Calculated properties

According to r²SCAN+rVV10 shifted to the HSE06 gap, Rb2HoYS4 in P2/m, #10 has a refractive index at 589 nm normal to the ab plane of 2.17, an index of refraction for b-polarized light (589 nm) of 2.27 and a refractive index na at 589 nm of 2.27.

According to r2SCAN, beta-gallium oxyhydroxide in Pmn21, #31 (remark: signs depend on the cell's orientation) has a piezoelectric stress constant (e15) of -0.42 C/m2, a piezoelectric stress constant (e24) of 1.11 C/m2, a piezoelectric stress constant (e31) of -0.05 C/m2, a piezoelectric stress constant (e32) of 1.28 C/m2 and a piezoelectric stress constant (e33) of 1.94 C/m2.

According to r²SCAN+rVV10, HfSe3(001) on top of CaGe2O5(10-1) has an ideal work of separation (W_sep) of 0.37 J/m2, a minimum interfacial distance of 2.88 angstrom and a dipole-induced potential shift at the interface of -0.02 eV.

According to MACE-MPA-0 (machine-learned potential), TaMo2 in Fd-3m, #227 (using the TaV2 cell parameters) has a vL (polycrystal) of 6.822 km s⁻¹, an aggregate shear-wave velocity VS of 2.683 km s⁻¹ and an elastic Debye temperature θD of 366.0 K.

According to r²SCAN with HSE06's shift, amorphous Al81Hf14Zr5 oxide (remark: a learned potential made the glass) has a calculated Tauc bandgap Eg of 5.651 eV and a refractive index at 633 nm of 1.781.

According to r2SCAN, SrCaTi2Ge2O10 in P21, #4 has a strontium electric field gradient (Vzz) of 11.2 ×10²¹ V/m², an electric field gradient asymmetry η at the strontium nucleus of 0.16, a magnitude of the Sr quadrupole coupling constant of 82.8 MHz, a highest nuclear quadrupole resonance frequency of strontium of 13.8 MHz, a calcium electric field gradient (Vzz) of 4.25 ×10²¹ V/m² and an electric field gradient asymmetry η at the calcium nucleus of 0.12.

At the PBEsol level, NbRh2Al in P4/mmm shows a ΔHf of -0.78 eV/atom.

According to r2SCAN, ZnAlBS4 in I-4, #82 has a magnetic moment per atom of 0.00 μ_B/atom.

At the r²SCAN + SOC level, AgInSe2 (silver indium selenide) in R3m, #160 (remark: The undoped crystal's own electrons and holes change the coefficient by 10 μV/K or more up to 10²⁰ per cm³ at 300 K, up to 10²¹ at 600 K and up to 10²¹ at 900 K, and the second set's often at heavier doping and lower temperature too. Those values, of which some even have their sign reversed, hang on the overlap, and on giving electrons and holes the same relaxation time. r2SCAN can close a real gap. HSE06 gives these bands no gap) shows a σ/τ at zero doping and T = 300 K of 21 ×10¹⁸ per Ω m s, a σ/τ at zero doping and T = 600 K of 26 ×10¹⁸ per Ω m s and a σ/τ at zero doping and T = 900 K of 31 ×10¹⁸ per Ω m s.

According to r2SCAN, 54.9Al2O3-22.1Y2O3-23SrO glass (mol%) (remark: a learned potential made the glass) has a zero-frequency dielectric constant of 11.2.

According to r²SCAN+rVV10, Ru2Sn3Pb in Fmm2, #42 has an average volume per atom of 19.9 A^3/atom.

According to r2SCAN, PN2H (phospham) in P212121, #19 has a magnetic moment per atom of 0.00 μ_B/atom.

At the r2SCAN level, Ni3Rh3Pt in R-3, #148 shows a nickel electric field gradient (Vzz) of 1.32 ×10²¹ V/m², an electric field gradient asymmetry η at the nickel nucleus of 0.22, a magnitude of the Ni quadrupole coupling constant of 5.15 MHz, a highest nuclear quadrupole resonance frequency of nickel of 2.60 MHz and a rhodium electric field gradient (Vzz) of 1.33 ×10²¹ V/m².

According to HSE06, Sr substituting for Ba in BaMgTe2O7 in Ama2 (1 in 4) (remark: doubtful: it includes the strain energy of another functional's geometry) has a ΔE_sub of 0.28 eV.

According to r2SCAN, La12ZnAl3 in P4/mmm has a n(La 5d) per atom summed over filled states of 2.4, an occupied La 5d band center relative to the Fermi level of -1.05 eV, a n(La 4f) per atom summed over filled states of 0.1, an occupied La 4f band center relative to the Fermi level of -0.77 eV, a n(Zn 3d) per atom summed over filled states of 10 and an occupied Zn 3d band center relative to the Fermi level of -6.75 eV.

At the r²SCAN+rVV10 with HSE06 band edges level, Tb on W's site in WOBr4 in I4 (in equilibrium with the phases into which the crystal would decompose) (remark: further charges may be stable) shows a formation energy for EF in the middle of the band gap of 4.32 eV.

At the r2SCAN level, Y2Rh3Au in R-3m, #166 shows a reflectivity at 450 nm of 58 %, a reflectivity at 550 nm of 63 %, a reflectivity at 633 nm of 60 % and a reflectivity at 650 nm of 60 %.

At the r2SCAN level, RaLa2ZnO5 in I4/mcm shows an electron effective mass of 0.97 m_e.

At the r²SCAN+U + SOC level, holes in the valence band of hexagonal perovskite barium nickelate shows a maximum S²σ/τ at 300 K of 21 ×10¹⁰ W/(m K² s), a maximum S²σ/τ at 600 K of 42 ×10¹⁰ W/(m K² s) and a maximum S²σ/τ at 900 K of 49 ×10¹⁰ W/(m K² s).

At the r²SCAN+rVV10 level, La5GaSe8 in I-4, #82 shows a first moment of the normalized lanthanum partial phonon density of states of 106 cm-1, a first moment of the normalized gallium partial phonon density of states of 61 cm-1 and a first moment of the normalized selenium partial phonon density of states of 128 cm-1.

At the r2SCAN level, Zr3Au4Al2 in C2/m, #12 shows an average Bader volume of Zr of 14.6 Å^3, an average Bader volume of Au of 25.5 Å^3 and an average Bader volume of Al of 9.3 Å^3.

According to BLYP, IrGe in P4/nmm, #129 has a lowest ω_opt(Γ) (< 0 if imaginary) of 47.41 cm-1.

At the DD-RSH-CAM level, sulfur at the fluorine position in Te2O3F2 in P-1, #2 (2i Wyckoff site with reduced coordinates (0.18, 0.46, 0.71)) (remark: further charges may be stable) shows a trap level Et − Ev (+1/+3) of 2.19 eV, a trap depth Ec − Et (+1/+3) of 3.64 eV, a trap level Et − Ev (0/+1) of 2.52 eV, a trap depth Ec − Et (0/+1) of 3.31 eV, a trap level Et − Ev (-1/0) of 2.60 eV and a trap depth Ec − Et (-1/0) of 3.24 eV.

At the r²SCAN with HSE06 band edges level, a hydrogen self-interstitial in TlHCO2 (thallium formate) in Pnna, #52 (μi fixed by the host's decomposition phases) shows a formation energy for EF in the middle of the band gap of 0.92 eV.